Q: What does DFT (PBEsol) give for tetragonal Br1 Cu2 I1 (P-4m2)?
A: The αV/3 (300 K) is 12.95 10⁻⁶/K, the average Grüneisen parameter at room temperature is 1.183, the Cp at room temperature is 98.28 J/(mol K) and the entropy at 298.15 K is 177.36 J/(mol K).

Q: What does DFT (PBEsol) give for Ag (Fm-3m)?
A: The αV/3 (300 K) is 16.82 10⁻⁶/K, the average Grüneisen parameter at room temperature is 2.448, the Cp at room temperature is 25.34 J/(mol K) and the entropy at 298.15 K is 41.30 J/(mol K).
When it is measured, the linear thermal expansion coefficient is 20 10⁻⁶/K (273 to 373 K), the Grüneisen parameter is 2.4 (300 K, nominal value), the heat capacity is 25.3 J/(mol K) (bulk) and the standard entropy is 10.21 cal/(mol K) (298 K, third-law calorimetry).

Task: estimate the DFT (PBEsol) result for cubic Cd3 Hg1 Se4 (P-43m).
Answer: αV/3 (300 K) 3.455 10⁻⁶/K, average Grüneisen parameter at room temperature 0.383, Cp at room temperature 193.20 J/(mol K) and entropy at 298.15 K 358.96 J/(mol K)

Task: estimate the DFT (PBEsol) result for CsCl-type MgRh.
Answer: αV/3 (300 K) 11.97 10⁻⁶/K, average Grüneisen parameter at room temperature 1.774, Cp at room temperature 47.16 J/(mol K) and entropy at 298.15 K 59.12 J/(mol K)